{"formula": "Li₄Mg₅O₇", "sg": "P-3m1, #164", "xc": "DFT (r2SCAN)", "net moment [μB/formula unit]": 0.00}
{"formula": "Cs₂UCd₂As₄", "sg": "C2/m, #12", "xc": "r2SCAN+rVV10", "magnetic moment [μB per formula unit]": 0.00}
{"formula": "Y₄Sb₃O₁₂(AsO₄)", "sg": "C2, #5", "xc": "DFT (r2SCAN)", "magnetic moment [μB/formula unit]": 0.00}
{"formula": "delafossite CuTaN₂", "sg": "R-3m, #166", "xc": "DFT (r2SCAN)", "magnetic moment [μB per formula unit]": 0.00}
{"formula": "Mn₂TiO₅", "sg": "Cmcm, #63", "xc": "PBE+U", "remark": "other calculations of this phase find no net moment", "total magnetic moment [μB/formula unit]": 8.0}
{"formula": "CuNiTe₂", "sg": "P3m1, #156", "xc": "DFT (r2SCAN)", "magnetic moment [μB/formula unit]": 0.00}
{"formula": "BaPb₃", "sg": "P6₃/mmc, #194", "xc": "r2SCAN+rVV10", "magnetic moment [μB per formula unit]": 0.00}
{"formula": "tetragonal SrTiO₃", "xc": "r2SCANh", "magnetic moment [μB/formula unit]": 0.00}
{"formula": "Ti2CuSn", "sg": "P63/mmc", "xc": "DFT (r2SCAN)", "remark": "the magnetic order is undecided", "net magnetic moment [μB per formula unit]": 0.27}
{"formula": "PbS2O7", "sg": "P-1", "xc": "r2SCAN+rVV10", "magnetic moment [μB/formula unit]": 0.00}
{"formula": "Nb₆Si₅", "sg": "Ibam, #72", "xc": "DFT (r2SCAN)", "magnetic moment per formula unit [μB]": 0.00}
{"formula": "AcMgSi", "sg": "I4/mmm, #139", "xc": "DFT (r2SCAN)", "total magnetic moment per formula unit [Bohr magnetons]": 0.00}
{"formula": "Hf₃Sn₂C₂", "sg": "P-3m1, #164", "xc": "DFT-PBEsol", "magnetic moment [μB/formula unit]": 0.00}
{"formula": "PbLaFeSnO₆", "sg": "Pc, #7", "xc": "MS0", "remark": "not the ground state", "total magnetic moment [μB/formula unit]": 5.0}
{"formula": "YCuSe₂", "sg": "P3m1, #156", "xc": "DFT (r2SCAN)", "net moment [μB/formula unit]": 0.00}
{"formula": "ZnNiO₂", "sg": "Pmmm, #47", "xc": "LDA+U", "total spin moment per formula unit [μB]": 0.00}